Formula  Space group  Case  Theory  Remark  Result
KLi6TaO6  R-3m  -  r²SCAN shifted to the HSE06 gap  -  direct absorption edge (α = 1 μm⁻¹) 6.52 eV; calculated absorption onset energy minus bandgap 0.33 eV; direct absorption edge (α = 10 μm⁻¹) 6.64 eV; direct contribution to the absorption coefficient at 589 nm 0.00 per μm; ideal solar cell efficiency η (thickness L = 0.5 μm, direct absorption) 0.0 %
AuCuGa2Te3Se  Cm  -  r2SCAN  -  avg. distance from Te to its 4 NNs 2.644 Å; avg. distance from Se to its 4 NNs 2.505 Å
La3ZnIn2  P4/mmm  -  r2SCAN  -  modulus of elasticity in shear 24.8 GPa; Young's modulus E 63.8 GPa; Poisson ratio (ν) 0.28; D_calc 6.69 g/cm^3; bulk modulus under hydrostatic loading 49.3 GPa; Ranganathan–Ostoja-Starzewski anisotropy index 1.4
sillenite Bi12GeO20  -  Sn_Bi defect  HSE06  -  (-/+) charge transition level above the VBM 2.11 eV; (-/+) charge transition level below the CBM 1.51 eV
Nb4W2Mo3  P-3m1  -  r2SCAN  -  volume 16.6 A^3/atom
HfTa5C5  C2/m  -  r2SCAN  -  volume 12.1 A^3/atom
Mg3CdAs8  C222  -  optB88-vdW  -  calculated energy gap 1.04 eV
LiCo5S8  F-43m  -  r2SCAN  -  bare Drude plasma energy 1.58 eV; energy of the lowest plasmon mode 21.73 eV; fraction of incident sunlight absorbed by an opaque specimen 61 %; visible light transmittance of a 10 nm film 38 %; mean imaginary part of the interband dielectric function from 800 to 2500 nm 14
Zr3Zn5  P4/mmm  -  r²SCAN+rVV10  -  modulus of elasticity in shear 33 GPa; Young's modulus E 90 GPa
tetragonal CuGaSe2(110)/cubic BeTe(110) interface  -  -  r²SCAN+rVV10 with HSE06 band edges  -  valence band lineup (CuGaSe2 measured from BeTe) -0.122 eV; conduction band lineup (CuGaSe2 measured from BeTe) -1.14 eV
Sr2AuZn4Ge3  P-4m2  -  r2SCAN  -  modulus of elasticity in shear 31.1 GPa; Young's modulus E 80.9 GPa; Poisson ratio (ν) 0.30; D_calc 7.00 g/cm^3; bulk modulus under hydrostatic loading 67.6 GPa; Ranganathan–Ostoja-Starzewski anisotropy index 0.11
LaPdAl4  Pmma  -  r2SCAN  -  shortest Pd–Al bond length 2.40 Å; shortest La–Al bond length 3.10 Å
non-crystalline O-Hf-Si (16.7 at.% Hf and 16.7 at.% Si, balance O)  -  Ti_Si defect, mean over sites  HSE06  this method missed its lab check; a learned potential made the glass; often inside a band  vertical CTL (0 → -1) vs. VBM 5.92 eV; vertical defect level below Ec, charge state 0 to -1 0.01 eV
C5H4BrClCuN  P21/c  -  r²SCAN+rVV10  -  b-axis hole mass mh,b 1.7 mₑ; hole mass along an axis tilted 24° from [10−1] 46 mₑ
Hf3Zn4Ga2  C2/m  -  r2SCAN  -  optical reflectivity R at 450 nm 43 %; optical reflectivity R at 550 nm 49 %; optical reflectivity R at 633 nm 50 %; optical reflectivity R at 650 nm 50 %
CaGe2VO7  C2  -  r²SCAN+U  -  modulus of elasticity in shear 56.3 GPa; Young's modulus E 149 GPa; Poisson ratio (ν) 0.32; D_calc 4.33 g/cm^3; bulk modulus under hydrostatic loading 133 GPa; Ranganathan–Ostoja-Starzewski anisotropy index 0.82
LaTe2  Pma2  holes  HSE06 with spin–orbit coupling  -  300 K Seebeck coefficient when doped to 1e+18 carriers per cubic centimeter 132 μV/K; 300 K Seebeck coefficient when doped to 1e+19 carriers per cubic centimeter 139 μV/K; 300 K Seebeck coefficient when doped to 1e+20 carriers per cubic centimeter 104 μV/K; 300 K Seebeck coefficient when doped to 1e+21 carriers per cubic centimeter 12 μV/K
Sc2Co3Pt  R-3m  -  r2SCAN  -  N(EF) with SOC 0.46 per eV per atom; cohesive energy with SOC 5.08 eV atom⁻¹
ScNi4Ga  Cmmm  -  r2SCAN  -  average Bader volume of Sc 11.0 Å³; average Bader volume of Ni 13.4 Å³; average Bader volume of Ga 13.5 Å³
Rh3AgGa2  P2/m  -  optPBE-vdW  -  density of states within about 0.2 eV of the Fermi energy 0.580 states/eV per atom
Sr2Ta2O7  Cmc21  -  PBEsol  doubtful  hole conductivity effective mass (directional harmonic mean) 1.805 mₑ
Ba2ZnBiP  P21/m  at 300 K  r²SCAN+rVV10  -  κph ∥ a 0.98 W/m-K; b-direction phonon thermal conductivity kph 2.7 W/m-K; c-axis phonon thermal conductivity kph 1.1 W/m-K
Na2CuSbS4  Amm2  -1.5% biaxial strain in the (001) plane  PBEsol  -  volume 24.6 A^3/atom
Y2NiAu3  Pmm2  -  r2SCAN  -  interband ε2 at 0.5 eV 44; interband ε2 at 0.75 eV 31; interband ε2 at 1 eV 26; interband ε2 at 1.25 eV 20; interband ε2 at 1.5 eV 19; interband ε2 at 2 eV 14
CaZrTi2O7  P-1  -  r²SCAN+rVV10  -  maximum M2 (longitudinal acoustic mode) 1.14 10⁻¹⁵ s³/kg; largest Brillouin scattering figure of merit n⁷p²/ρv 113.4 10⁻⁹ m² s/kg; pressure coefficient of the mean refractive index 0.97 10⁻³ per GPa; maximum stress-optic coefficient 6.50 per TPa
BaZn2Sb2  Pnma  -  r²SCAN+rVV10  -  B0 48 GPa
Zr6CN3  R3  -  r2SCAN  -  ρλ figure of merit along the worst transport axis 20.4 ×10⁻¹⁶ Ω m²
Li6Zr2O7  C2/c  -  HSE06  -  calculated direct gap Eg^dir 5.75 eV
Cd8Si8Sb15As  C2  -  HSEsol  -  D_calc 5.43 g/cm^3; decomposition energy (negative if stable) 63 meV/atom
Zr2Rh5Si  Pbam  -  r2SCAN  -  optical reflectivity R at 450 nm 53 %; optical reflectivity R at 550 nm 54 %; optical reflectivity R at 633 nm 54 %; optical reflectivity R at 650 nm 54 %
Mg2FeRuO6  R3  -  r²SCAN+U  -  elastic constant C11 316 GPa; elastic constant C12 130 GPa; elastic constant C13 116 GPa; elastic constant C33 279 GPa; elastic constant C44 88.3 GPa; elastic constant C14 9.9 GPa
Zr6NiSe2  P-62m  -  r2SCAN  -  optical reflectivity R at 450 nm 51 %; optical reflectivity R at 550 nm 55 %; optical reflectivity R at 633 nm 57 %; optical reflectivity R at 650 nm 57 %